crystal; space group; theory; result
defect chalcopyrite cadmium aluminum selenide; I4̄, #82; hybrid DFT (HSE06); "cell volume V 367.5 Å³; number of formula units Z 2"
SrAuAs; P6̄m2, #187; BEEF-vdW; volume of the unit cell (9 atoms) 234.7 Å³
niobium iron antimonide; F4̄3m, #216; DFT-LDA; unit cell volume (12 atoms) 202.1 Å³
Ga₂Al₄N₃As₃; P3m1, #156; PET-MAD-S 1.6 (machine-learned potential); "unit cell volume (12 atoms) 193.7 Å³; volume per atom 16.14 Å³"
K₄Na₄SiGe₃As₈; C2, #5; PET-OMat-S (machine-learned potential); "unit cell volume 1161 Å³; number of atoms in the cell 40"
tin diselenide; Pa3̄, #205; rVV10; "unit cell volume 365.8 Å³; number of atoms in the cell 12"
TlO(OH); Pmn2₁, #31; r²SCAN+rVV10; "unit cell volume 89.20 Å³; number of atoms in the cell 8"
Ir₂PtNiSi₄; Pm, #6; vdW-DF-C09; "volume of the conventional unit cell 112.3 Å³; number of atoms in the cell 8"
Tl₂SBr₂Cl₄; I4/mmm, #139; DFT-LDA; volume of the unit cell (Z = 2) 436.1 Å³
Pb₂PuO₄; P4/nmm, #129; r²SCAN+rVV10; "unit-cell volume 236.2 Å³; number of atoms in the cell 14"
FeNi; R3̄m, #166; vdW-DF-cx; unit cell volume (hexagonal axes, 6 atoms) 65.05 Å³
Ca6TiO8; Fm-3m; DFT (r2SCAN); cell volume (Z = 4) 834.8 Å³